First-principles data

Calculations on Te [Pm-3m] with r2SCAN meta-GGA yield a unit cell volume (1 atom) of 32.48 Å³. Calculations on Na2SnGeBr6 [R3] with DFT-LDA yield a unit cell volume (hexagonal axes, 30 atoms) of 864.8 Å³. Calculations on trigonal ordered Hf₁.₅Ti₀.₅NbN₃ [P3̄m1, trigonal] with DFT (PBEsol) yield a unit cell volume of 128.9 Å³ and a number of atoms in the cell of 12. With r2SCAN meta-GGA, we obtain for cubic Ba₂O₆PuTa [Fm3̄m, cubic] a unit cell volume of 634.4 Å³, a number of atoms in the cell of 40 and a volume per atom of 15.86 Å³. With DFT (PBEsol), we obtain for rock salt OZr a unit cell volume (Z = 4) of 93.66 Å³. Calculations on orthorhombic Cu₄Ga₄Zr₃ [Immm, orthorhombic] with r2SCAN meta-GGA yield a unit cell volume of 347.2 Å³ and a number of atoms in the cell of 22. With DFT (PBEsol), we obtain for triclinic LaO₂ [P1̄, triclinic] a unit cell volume of 142.2 Å³ and a number of atoms in the cell of 9. With r2SCAN meta-GGA, we obtain for orthorhombic Rh₂SiTl [Pmmn, orthorhombic] a unit cell volume (8 atoms) of 135.8 Å³. With HSE06 hybrid DFT, we obtain for RbKCu2C4 [P-4m2] a unit cell volume of 198.6 Å³ and a number of formula units Z of 1. With HSE06 hybrid DFT, we obtain for tetragonal Li₂PbS₄Si [I4̄2m, tetragonal] a unit cell volume (16 atoms) of 324.0 Å³. With EAM (force field), we obtain for orthorhombic CoNiTa₄ [Cmme, orthorhombic] a unit cell volume of 374.0 Å³ and a number of formula units Z of 4. Calculations on cubic MgNZr₃ [Pm3̄m, cubic] with DFT-LDA yield a unit cell volume of 87.84 Å³ and a number of atoms in the cell of 5. Calculations on CoRuAg [I4mm] with BEEF-vdW (remark: doubtful) yield a unit cell volume of 86.71 Å³ and a number of atoms in the cell of 6. With PET-OMat-S (machine-learned potential), we obtain for monoclinic CoFe₂Pt₃ [P2/m, monoclinic] a unit cell volume of 83.05 Å³ and a number of atoms in the cell of 6. Calculations on tetragonal Ca₂PtSn [P4/mmm, tetragonal] with OFR2 yield a unit cell volume (Z = 1) of 95.33 Å³. Calculations on rhombohedral CuO₂Tl [R3̄m, rhombohedral] with rev-vdW-DF2 yield a unit cell volume (hexagonal axes, 12 atoms) of 188.3 Å³. With DFT (PBE), we obtain for rhombohedral ordered CoGe₀.₆₂₅Si₀.₃₇₅ [R3, rhombohedral] a unit cell volume (hexagonal axes) of 570.9 Å³ and a number of atoms in the cell of 48. With MACE-MPA-0 (machine-learned potential), we obtain for rhombohedral LaNPZn [R3m, rhombohedral] (remark: doubtful: it relaxed to a cell whose proportions differ from the given one's by over 8%) a unit cell volume (hexagonal axes, 12 atoms) of 242.4 Å³. With HSE06 hybrid DFT, we obtain for orthorhombic C₄TiV₃ [Cmmm, orthorhombic] a unit cell volume (Z = 2) of 143.3 Å³ and a volume per atom of 8.958 Å³. With DFT (PBE), we obtain for monoclinic AlGaInSb₃ [Cm, monoclinic] a unit cell volume of 772.0 Å³ and a number of formula units Z of 4. Calculations on Sr2CaSnTe4 [P2/m] with WC yield a unit cell volume (8 atoms) of 270.8 Å³. With HSE06 hybrid DFT, we obtain for cubic Li₃Sn [Fm3̄m, cubic] a unit cell volume of 278.8 Å³ and a number of atoms in the cell of 16. Calculations on tetragonal Hf₃Ir₂Pt₁₃Sn₂ [P4/mmm, tetragonal] with DFT (PBE) yield a unit cell volume of 328.8 Å³ and a number of atoms in the cell of 20. With MS-B86bl, we obtain for monoclinic AlBiGa₄P₂Sb₂ [Cm, monoclinic] a unit cell volume (20 atoms) of 520.8 Å³ and a volume per atom of 26.04 Å³.